ScAl2N3 [P3m1] | r²SCAN | calculated direct band gap: 3.488 eV
Zr2FeGa3 [P63/mmc] | r²SCAN+SOC | magnetic anisotropy constant K: -1.03 MJ/m³ | magnetocrystalline anisotropy (MCA): -0.64 meV per magnetic atom
As2S5 [Fdd2], electrons | r²SCAN+SOC | S at carrier concentration 1e+18 cm⁻³ and T = 600 K: -664 μV/K | S at carrier concentration 1e+19 cm⁻³ and T = 600 K: -466 μV/K | S at carrier concentration 1e+20 cm⁻³ and T = 600 K: -271 μV/K | S at carrier concentration 1e+21 cm⁻³ and T = 600 K: -97 μV/K
MgTi4GaN2 [P-6m2] | r²SCAN | orbital-resolved DOS at EF for Ti 3d (eV⁻¹ per Ti atom): 0.93 | orbital-resolved DOS at EF for Ga 4s (eV⁻¹ per Ga atom): 0.014 | orbital-resolved DOS at EF for Ga 4p (eV⁻¹ per Ga atom): 0.12 | orbital-resolved DOS at EF for N 2p (eV⁻¹ per N atom): 0.039